Computed values

crystal & space group & theory & remark & result \\
\hline
Ag-Al compound AgAl & P21/m, no. 11 & r2SCAN & - & cell volume V 134.6 Å³; number of atoms in the cell 8 \\
cesium strontium fluoride & Pnma, no. 62 & r2SCAN+rVV10 & - & unit cell volume (Z = 4) 420.4 Å³ \\
Zr-Ir-Ni compound Zr2IrNi3 & R-3m, no. 166 & SevenNet-0 (machine-learned potential) & - & unit cell volume (hexagonal axes) 264.5 Å³; number of formula units Z 3; volume per atom 14.70 Å³ \\
aluminum chromium selenide (AlCr4Se8) & F-43m, no. 216 & r2SCAN & - & unit cell volume 1128 Å³; number of atoms in the cell 52 \\
Ta-Mn-Ir compound TaMnIr2 & Pmmm, no. 47 & PBEsol & not the ground state & cell volume V (4 atoms) 56.62 Å³ \\
RbCe2SbS8 & Cm & r2SCAN+rVV10 & - & conventional cell volume (Z = 2) 620.9 Å³ \\
Au-Al compound Au2Al & P21/m, no. 11 & PET-OMAD-S (machine-learned potential) & - & unit-cell volume 99.98 Å³; number of formula units Z 2; volume per atom 16.66 Å³ \\
CaMgGe2O6 & R-3, no. 148 & PBE & - & unit-cell volume (hexagonal axes) 377.8 Å³; number of formula units Z 3 \\
Sc-Rh-Cu compound ScRhCu2 & P42/mmc, no. 131 & r2SCAN & - & unit-cell volume (8 atoms) 113.1 Å³ \\
Mn3BrCl7 & P3m1 & r2SCAN+U+rVV10 & - & cell volume 266.3 Å³; number of formula units Z 1 \\
francium bismuth nitride (FrBiN2) & Fd-3m, no. 227 & HSE06 & - & unit cell volume 831.5 Å³; number of atoms in the cell 32 \\
cubic indium phosphide & F-43m, no. 216 & r2SCAN+D3(BJ)-ATM & - & cell volume V 203.9 Å³; number of formula units Z 4; volume per atom 25.48 Å³ \\
t-hafnia & - & vdW-DF2 & - & cell volume V (Z = 2) 72.09 Å³; volume per atom 12.02 Å³ \\
KSrNbTcO6 & F-43m, no. 216 & HSE06 & - & unit cell volume (40 atoms) 498.8 Å³; volume per atom 12.47 Å³ \\
zirconium titanium carbide (ZrTiC) & C2/m, no. 12 & r2SCAN & - & unit cell volume (12 atoms) 182.9 Å³ \\
Zr-Co-Ni compound ZrCoNi & Cmcm, no. 63 & MACE-MPA-0 (machine-learned potential) & - & volume of the conventional unit cell (12 atoms) 174.0 Å³ \\
silver chloride (Ag2Cl) & P-3m1, no. 164 & revPBE+D3(BJ) & - & unit cell volume (3 atoms) 54.99 Å³ \\
cesium sodium bismuth fluoride (CsNa2BiF6) & R3, no. 146 & r2SCAN & - & conventional cell volume (hexagonal axes) 514.7 Å³; number of atoms in the cell 30 \\
Ru-Cu-Co compound Ru3Cu2Co2 & C2/m, no. 12 & MACE-MPA-0 (machine-learned potential) & - & cell volume 176.7 Å³; number of atoms in the cell 14; volume per atom 12.62 Å³ \\
calcium niobium vanadium oxide (CaNbVO6) & P-31c, no. 163 & r2SCAN & - & unit cell volume 224.6 Å³; number of formula units Z 2 \\
Fe-Co-Ir-Ga compound FeCoIrGa & F-43m, no. 216 & r2SCAN & - & volume of the conventional unit cell (Z = 4) 204.8 Å³ \\
Au-Cd-Bi compound Au6CdBi & Pmm2, no. 25 & PET-MAD-S 1.6 (machine-learned potential) & - & volume of the unit cell (8 atoms) 155.6 Å³ \\
CoNi6Al & Fm-3m & r2SCAN & - & volume of the unit cell 345.9 Å³; number of atoms in the cell 32 \\
WO3 & P4/nmm & PET-OMAD-S (machine-learned potential) & - & cell volume (8 atoms) 111.3 Å³ \\
ordered Cd0.8Hg0.2Te & Imm2, no. 44 & Stillinger-Weber (force field) & - & conventional cell volume (20 atoms) 678.5 Å³ \\
Hf-Co-Zn compound Hf4CoZn & P4/mmm, no. 123 & r2SCAN & - & unit cell volume 110.7 Å³; number of atoms in the cell 6 \\
MgZnSe2 & Pmc21 & LDA & - & cell volume 192.2 Å³; number of atoms in the cell 8; volume per atom 24.03 Å³ \\
indium gallium nitride (In5GaN6) & P31m, no. 157 & PBEsol & - & unit cell volume (12 atoms) 176.5 Å³ \\
BiCuO2 & C2/c & r2SCAN+U+rVV10 & - & unit cell volume (Z = 4) 262.9 Å³ \\
Al4SiC4 & P63mc & HSE06 & - & conventional cell volume (Z = 2) 200.7 Å³ \\
In7GaSb5As3 & P3m1, no. 156 & PBEsol & - & volume of the conventional unit cell 504.3 Å³; number of formula units Z 1 \\
α2-trititanium aluminide & - & r2SCAN & - & unit cell volume 132.5 Å³; number of atoms in the cell 8 \\